First-principles data

We ran r2SCAN+rVV10 on Hf3P4 [P4/nmm] and found that its unit cell volume (Z = 6) is 743.4 Å³ and its volume per atom is 17.70 Å³.
When GaZr$_4$N$_4$ [P4mm] is calculated with DFT (r2SCAN), the volume of the conventional unit cell (63 atoms) is 831.0 Å³.
We ran DFT (LDA) on PuSb [Fm-3m] and found that its cell volume V (Z = 4) is 225.7 Å³.
When Ti5C4O [R-3m] is calculated with DFT (r2SCAN), the volume of the conventional unit cell (hexagonal axes) is 303.0 Å³, the number of formula units Z is 3 and the volume per atom is 10.10 Å³.
When Ca$_2$BiSb$_2$ [Immm] is calculated with DFT (LDA), the unit cell volume (Z = 2) is 287.1 Å³ and the volume per atom is 28.71 Å³.
When Rb$_3$AsTeS$_3$ [Pnma] is calculated with hybrid DFT (HSE06), the conventional cell volume (32 atoms) is 1172 Å³ and the volume per atom is 36.63 Å³.
We ran DFT (r2SCAN) on CoPt$_2$Cu [P4/mmm] and found that its unit cell volume (4 atoms) is 54.08 Å³ and its volume per atom is 13.52 Å³.
We ran hybrid DFT (HSE06) on BaRu$_2$AsP [I4mm] and found that its volume of the conventional unit cell is 203.5 Å³ and its number of formula units Z is 2.
We ran DFT (LDA) on VMoPtNi [Pmmm] and found that its volume of the unit cell is 51.95 Å³ and its number of atoms in the cell is 4.
We ran WC on YGa2N3 [P-3m1] and found that its conventional cell volume is 66.53 Å³ and its number of atoms in the cell is 6.
We ran r2SCAN+rVV10 on Sc$_2$S$_3$ [R$\bar{3}$m] and found that its cell volume (hexagonal axes, Z = 3) is 319.2 Å³ and its volume per atom is 21.28 Å³.
When NaTl$_3$Ce$_2$Se$_6$ [C2/m] is calculated with r2SCAN+rVV10, the conventional cell volume (24 atoms) is 702.5 Å³.
We ran r2SCAN+D3(BJ) on CS$_2$ [P4$_2$/mnm] and found that its unit cell volume is 161.8 Å³ and its number of atoms in the cell is 6.
When SrBa [Pm-3m] is calculated with DFT (r2SCAN), the volume of the conventional unit cell (2 atoms) is 121.8 Å³.
When BaCoSiO6 [P312] is calculated with DFT-PBEsol (remark: not the ground state), the volume of the unit cell (9 atoms) is 114.6 Å³.
We ran hybrid DFT (HSE06) on Li2MgCoN2 [R3m] (remark: not the ground state) and found that its unit cell volume (hexagonal axes, Z = 3) is 176.2 Å³ and its volume per atom is 9.790 Å³.
When MnAl$_2$B$_2$ [P4/mbm] is calculated with DFT-PBEsol, the unit-cell volume is 96.32 Å³ and the number of formula units Z is 2.
We ran DFT (LDA) on MoBr$_6$ [R$\bar{3}$] and found that its volume of the conventional unit cell (hexagonal axes) is 541.4 Å³, its number of atoms in the cell is 21 and its volume per atom is 25.78 Å³.
When SrVSiO$_5$ [C2/c] is calculated with PBE+U, the unit cell volume is 396.5 Å³ and the number of formula units Z is 4.
When NiPdS$_4$ [C2/c] is calculated with r2SCAN+rVV10, the conventional cell volume is 438.7 Å³, the number of atoms in the cell is 24 and the volume per atom is 18.28 Å³.
When ScMn$_2$Pt$_9$ [P4/mmm] is calculated with DFT (r2SCAN), the unit cell volume (Z = 1) is 182.6 Å³.
When CdHgSe$_2$ [R3m] is calculated with Stillinger-Weber (force field), the unit cell volume (hexagonal axes) is 335.0 Å³, the number of formula units Z is 3 and the volume per atom is 27.91 Å³.
When ordered GeS$_{0.25}$Se$_{0.75}$ [Pm] is calculated with DFT (LDA), the unit cell volume (8 atoms) is 168.2 Å³.
We ran rev-vdW-DF2 on Na$_4$GaI$_5$ [C2/m] and found that its unit cell volume (Z = 2) is 684.0 Å³.
When PdPtCo$_2$O$_4$ [C2/m] is calculated with PET-OMat-S (machine-learned potential), the cell volume V (Z = 2) is 167.9 Å³.
We ran PBE+D3(BJ) on BiScSeTe$_2$ [R3m] and found that its cell volume (hexagonal axes) is 431.7 Å³ and its number of formula units Z is 3.
When RuNi$_2$Pt$_2$Pd [I$\bar{4}$m2] is calculated with PET-OMat-S (machine-learned potential), the volume of the unit cell (Z = 4) is 329.2 Å³.
When TiCo2P2 [P-3m1] is calculated with DFT-PBEsol, the unit cell volume is 63.11 Å³ and the number of atoms in the cell is 5.
When MgGeAs$_2$O$_8$ [C2/m] is calculated with DFT (r2SCAN), the cell volume V is 270.5 Å³ and the number of formula units Z is 2.
When Ge$_3$Sn$_4$ [R3m] is calculated with DFT-PBEsol, the unit cell volume (hexagonal axes, 42 atoms) is 1242 Å³.
When Ba$_3$CrPu$_2$O$_9$ [P$\bar{3}$m1] is calculated with DFT (r2SCAN), the conventional cell volume is 226.8 Å³ and the number of formula units Z is 1.
We ran DFT-PBE on BaAu$_2$ [Fd$\bar{3}$m] and found that its conventional cell volume is 617.0 Å³ and its number of atoms in the cell is 24.